Crystal, Space group, System, Functional, Remark, Result
ZnPb3STe3, "R3m, No. 160", -, GGA-PBEsol, without LO-TO splitting, highest zone-center phonon frequency 317 cm⁻¹
ordered W0.25Mo0.75Te0.5Se0.5S, "P3m1, No. 156", temp. 600 K, r2SCAN+rVV10, -, frequency below which heat is carried (50%) 88 cm-1; frequency below which heat is carried (90%) 141 cm-1